With r2SCAN meta-GGA, we obtain for CuHg2AlS4 in I-4 an isochoric heat capacity CV at T = 50 K of 65.6 J/(mol K), an isochoric heat capacity CV at T = 100 K of 112.8 J/(mol K), an isochoric heat capacity CV at T = 200 K of 163.2 J/(mol K), an isochoric heat capacity CV at T = 298 K of 180.8 J/(mol K), an isochoric heat capacity CV at T = 600 K of 194.4 J/(mol K) and an isochoric heat capacity CV at T = 1000 K of 197.6 J/(mol K).

With r2SCAN meta-GGA, we obtain for ScCu2 in I4/mmm an isochoric heat capacity CV at T = 50 K of 21.9 J/(mol K), an isochoric heat capacity CV at T = 100 K of 48.3 J/(mol K), an isochoric heat capacity CV at T = 200 K of 66.0 J/(mol K), an isochoric heat capacity CV at T = 298 K of 70.5 J/(mol K), an isochoric heat capacity CV at T = 600 K of 73.8 J/(mol K) and an isochoric heat capacity CV at T = 1000 K of 74.4 J/(mol K).